Calculated properties

| Formula | Space group | System | Method | Remark | Result |
|---|---|---|---|---|---|
| petedunnite (ZnCaSi<sub>2</sub>O<sub>6</sub>) | C2/c, monoclinic | point defect Va<sub>Ca</sub> | r2SCAN with HSE06 band edges | further charges may be stable | E(1−/2−) - E<sub>VBM</sub> 1.86 eV; E<sub>CBM</sub> - E(1−/2−) 4.31 eV |
| InAuCuPd | Pmmm, orthorhombic | - | DFT (r2SCAN) | - | minimum copper–gold bond distance d<sub>min</sub> 2.77 Å; minimum palladium–indium bond distance d<sub>min</sub> 2.77 Å |
| VHg<sub>2</sub>KBr<sub>8</sub> | P-1, triclinic | - | r2SCAN+rVV10 | - | magnitude of the V spin magnetic moment with spin-orbit coupling 1.79 μB |
| magnesium lead tin telluride MgPbSn₂Te₄ | No. 10 | - | hybrid DFT (HSE06) | doubtful: the gap is so narrow that the bands may be inverted | hole effective mass (harmonic mean over directions) 0.065 m0 |
| HfTa | Fd-3m | on the lattice of HfW | DFT (r2SCAN) | - | electronic DOS in a window of about ±0.2 eV centered on the Fermi energy 1.403 states/eV per atom; average v<sub>F</sub> 4.737 10⁵ m/s |
| Fr3Ca2I2Cl5 | I4/mmm | - | r2SCAN+rVV10 | - | electron effective mass in the ab plane 0.34 m0; electron effective mass along the c axis 0.36 m0 |
| AlCrY<sub>2</sub>O<sub>6</sub> | P4/mmm, tetragonal | - | DFT-PBEsol | not the ground state | lowest zone-center optical phonon frequency (negative if imaginary) -268.9 1/cm |
| AgCuF6 | R-3 | - | DFT (r2SCAN) | - | net magnetic moment μ 0.0 μB per atom |
| AuCuO<sub>2</sub> | P6<sub>3</sub>/mmc, hexagonal | - | DFT (r2SCAN) | - | Cu 3d PDOS per atom integrated over occupied states 9.0; E<sub>F</sub>-referenced center of mass of the occupied Cu 3d partial DOS -3.72 eV; Au 5d PDOS per atom integrated over occupied states 9.3; E<sub>F</sub>-referenced center of mass of the occupied Au 5d partial DOS -3.90 eV; O 2p PDOS per atom integrated over occupied states 5.0; E<sub>F</sub>-referenced center of mass of the occupied O 2p partial DOS -4.43 eV |
| Al<sub>2</sub>B<sub>3</sub>O<sub>8</sub>H | Pnma, orthorhombic | - | DFT (r2SCAN) | - | Al-site V<sub>zz</sub> -1.01 ×10²¹ V/m²; Al-site field-gradient asymmetry parameter 0.50; Al quadrupolar coupling constant C<sub>Q</sub> (absolute value) 3.57 MHz; highest Al NQR frequency 1.02 MHz; H-site V<sub>zz</sub> 4.07 ×10²¹ V/m²; H-site field-gradient asymmetry parameter 0.02 |
| amorphous Si85La15 oxide | - | - | hybrid DFT (HSE06) | a learned potential made the glass | theoretical bandgap with tail states 5.878 eV |
| Zn<sub>2</sub>Ru<sub>4</sub>ZrGe | P4/mmm, tetragonal | - | DFT (r2SCAN) | - | net magnetic moment μ 0.1 μB per atom |